DFT results

PBEsol+DMFT at 600 K, paramagnetic gives triclinic SrNi₂O₄ (P1̄, #2) (double counting: following, kelvin: 600) a DMFT band gap in the paramagnetic phase of 0.3 eV, a largest long-lived local moment along one axis in paramagnetic DMFT of 1.00 Bohr magnetons and a largest single-axis instantaneous local moment from dynamical mean-field theory of 1.36 Bohr magnetons.